Simulation summary

When TaCu2F8 (P-3m1) is calculated with r2SCAN+U, the CIE L* is 26, the redness (a*) is -2, the b* value is -2 and the chroma C* is 3.

When Ga4Pt2PdBa (R-3m) is calculated with r2SCAN meta-GGA, the CIE L* is 82, the redness (a*) is -1, the b* value is 25 and the chroma C* is 25.

When ordered Cu2In0.5Ga0.5 (C2/m) is calculated with r2SCAN meta-GGA, the CIE L* is 82, the redness (a*) is -1, the b* value is 0.00 and the chroma C* is 1.

When SnZnCu6 (P-6m2) is calculated with r2SCAN meta-GGA, the CIE L* is 82, the redness (a*) is 8, the b* value is 8 and the chroma C* is 11.

When CuRh4Zr5 (P4/mmm) is calculated with r2SCAN meta-GGA, the CIE L* is 74, the redness (a*) is 7, the b* value is 18 and the chroma C* is 20.

When MnCo2 (P-3m1) is calculated with r2SCAN meta-GGA, the CIE L* is 79, the redness (a*) is 0.00, the b* value is 1 and the chroma C* is 1.

When InRh2Y (P4/mmm) is calculated with r2SCAN meta-GGA, the CIE L* is 80, the redness (a*) is -3, the b* value is 8 and the chroma C* is 9.

When SnIn15Mg4 (P4/mmm) is calculated with r2SCAN meta-GGA, the CIE L* is 96, the redness (a*) is 0.00, the b* value is 0.00 and the chroma C* is 0.00.

We ran r2SCAN meta-GGA on Re2Sm (P6_3/mmc) and found that its CIE L* is 82, its redness (a*) is -1, its b* value is 4 and its chroma C* is 4.

When Al3Au2IrZr3 (P-62m) is calculated with r2SCAN meta-GGA, the CIE L* is 76, the redness (a*) is 0.00, the b* value is 1 and the chroma C* is 1.

We ran r2SCAN meta-GGA on Ga7Zn5Ba (Imm2) and found that its CIE L* is 92, its redness (a*) is 0.00, its b* value is -1 and its chroma C* is 1.

When Ga3CuSc4 (R-3m) is calculated with r2SCAN meta-GGA, the CIE L* is 78, the redness (a*) is 1, the b* value is 3 and the chroma C* is 3.